Computed values

r2SCAN gives Ge1 La1 Ni2 P1 (space group P4/nmm) a modulus of rigidity of 71.3 GPa, an E-modulus of 182 GPa, a Poisson's ratio σ of 0.27, a ρ of 7.46 g/cm^3, a bulk modulus B of 134 GPa and an A^U of 0.42.
r²SCAN + spin-orbit coupling predicts that Fe3 Ir1 (space group P6_3/mmc) has a MCA constant of 10.3 MJ/m³.
r²SCAN+rVV10 predicts that Cu1 P2 Se1 (space group Pbca) has a linear pressure coefficient of Eg of -31.3 meV/GPa, a theoretical hydrostatic deformation potential of the gap (dE_g/dlnV) of 1.35 eV, a theoretical logarithmic volume derivative of the minimum direct bandgap of 1.46 eV and a bulk modulus B of 43.2 GPa.
r2SCAN gives SrRuRhGe2 (space group I-4m2) a modulus of rigidity of 59.9 GPa, an E-modulus of 147 GPa, a Poisson's ratio σ of 0.23, a ρ of 7.58 g/cm^3, a bulk modulus B of 85.0 GPa and an A^U of 0.48.
PBEsol predicts that Ag1 Bi2 F8 (space group C2/m) has an E_form of -2.01 eV/atom.
PET-MAD-S 1.6 (machine-learned potential) predicts that Cs1 F5 Sn2 (space group I4/mmm) (remark: without LO-TO splitting) has a top zone-centre optical mode of 247 1/cm.
r2SCAN gives Co1 H6 Nd1 (space group R-3m) a 5d orbital population per Nd atom (occupied states) of 1.8, a DOS-weighted average of E − E_VBM over occupied Nd 5d states of -2.83 eV, a 3d orbital population per Co atom (occupied states) of 7.9, a DOS-weighted average of E − E_VBM over occupied Co 3d states of -0.86 eV, a 1s orbital population per H atom (occupied states) of 1.2 and a DOS-weighted average of E − E_VBM over occupied H 1s states of -3.06 eV.
r2SCAN gives BaVMnP2 (space group I-4m2) (remark: doubtful: the cells may be in different spin or electronic states, so their differences needn't come from the stated change) a lowest optical phonon frequency at Γ (imaginary shown as negative) of 81.78 1/cm.
derived from HSE06, and from the Bethe-Salpeter equation (on r²SCAN's bands, from G0W0's gap), with any spin-orbit correction predicts that Tl3TmF6 (space group P21/c) has a spin-orbit-corrected transition energy of the lowest dipole-allowed exciton of 5.74 eV.
r²SCAN+U+rVV10 gives Cr1 F12 Ta2 (space group P-1) an average Bader charge of Cr of 1.66 e, an average Bader charge of Ta of 3.28 e and an average Bader charge of F of -0.68 e.
r²SCAN with HSE06 band edges predicts that Li vacancy in LiMg2RuH7 (space group P63/mmc) (in equilibrium with the phases into which the crystal would decompose) has a defect formation energy at the valence band maximum (q = +3) of -3.62 eV, a defect formation energy at the valence band maximum (q = +2) of -1.36 eV, a defect formation energy at the valence band maximum (q = +1) of 0.95 eV, a defect formation energy at the valence band maximum (q = 0) of 3.04 eV and a defect formation energy at the valence band maximum (q = -1) of 4.00 eV.
r²SCAN + spin-orbit coupling predicts that p-type conduction in Ag5 F2 O4 V1 (space group Amm2) (remark: The undoped crystal's own electrons and holes change the coefficient by 10 μV/K or more up to 10¹⁹ per cm³ at 900 K, and the second set's often at heavier doping and lower temperature too. Those values hang on the gap, and on giving electrons and holes the same relaxation time. r2SCAN usually makes a gap too narrow. HSE06 gives these bands a gap of 1.97 eV) has a Seebeck coefficient at 600 K and a carrier concentration of 1e+18 cm⁻³ of 741 uV/K, a Seebeck coefficient at 600 K and a carrier concentration of 1e+19 cm⁻³ of 544 uV/K, a Seebeck coefficient at 600 K and a carrier concentration of 1e+20 cm⁻³ of 346 uV/K and a Seebeck coefficient at 600 K and a carrier concentration of 1e+21 cm⁻³ of 150 uV/K.